Simulation summary

Crystal; Symmetry; Method; Result
C6H4MoN6O8Zn2; I-42m; r2SCAN+rVV10 and r2SCAN; "electron Frohlich coupling 10.1; hole Frohlich coupling 13.4; mean longitudinal polar phonon 32 meV"
InLa5S8; No. 82; DFT-r2SCAN; "electron Frohlich coupling 1.73; electron polaron binding 55 meV; electron polaron mass 1.2 m_e; hole Frohlich coupling 1.65; hole polaron binding 53 meV; hole polaron mass 1.1 m_e"